formula	space group	functional	remark	magnetic moment [μB per formula unit]
tetragonal TiFe3Al2	P4/mmm, tetragonal	PBEsol+SOC	another spin order may be lower	1.32
rhombohedral RbCeSe2	R-3m, rhombohedral	r²SCAN+rVV10	-	0.00
Ba2EuGa2Al3	P63/mmc	PBE+U	-	0.00
Eu2SnSeTe2	Immm	PBEsol	another spin order may be lower	13.91
In2S5	P21/c	r2SCAN	-	0.00
monoclinic NaAuTe2O8	C2/m, monoclinic	r2SCAN	-	0.00
tetragonal Co13Ir3	P4/mmm, tetragonal	HSE06	another spin order may be lower	29.87
ZnO	P42/mnm	r2SCAN	-	0.00
CaMnPH	P63mc	PBEsol+SOC	not the ground state	3.60
orthorhombic Fe2PtNi	Pmmm, orthorhombic	LDA	-	6.23
monoclinic VB2O4	P21/c, monoclinic	r²SCAN+U	-	0.00
cubic CsW2O6	Fd-3m, cubic	r2SCAN	-	1.00
KSrCuMoO6	F-43m	r2SCAN	-	0.00
hexagonal LaMnO3	P63/mmc, hexagonal	r²SCAN+U	-	0.00
tetragonal MnCrAsO6	P-421m, tetragonal	r²SCAN+U	-	0.00
rhombohedral CuHf4N3	R-3m, rhombohedral	r2SCAN	-	0.00
monoclinic YZr3S6	C2/m, monoclinic	r²SCAN+rVV10	-	0.00
rhombohedral NaMgCd3P3	R-3m, rhombohedral	r2SCAN	-	0.00
rhombohedral Sc4AsP2	R-3m, rhombohedral	r2SCAN	-	0.00
tetragonal Ti2V3C3N2	I4/mmm, tetragonal	r2SCAN	-	0.00
orthorhombic Na4ZnWN4	I222, orthorhombic	HSE06	-	0.00
orthorhombic BaZnOS	Cmcm, orthorhombic	r2SCAN	-	0.00
cubic RbCoCl3	Pm-3m, cubic	r2SCAN	-	0.00
cubic LiHf3N4	I-43m, cubic	r2SCAN	-	0.00